DFT results

GaNb4Se8 (R3m), (11-20) surface
functional: r2SCAN meta-GGA
r2SCAN-calculated energy of nondissociative adsorption of CH4: -0.38 eV